Q: What does r2SCAN+rVV10 give for Cs1 Ga1 Hf8 Si5 Te2 (space group Amm2)?
A: The total spin moment is 0.00 μB per formula unit.

Q: What does r2SCAN give for Au3 Na1 (space group P3m1)?
A: The total spin moment is 0.00 μB per formula unit.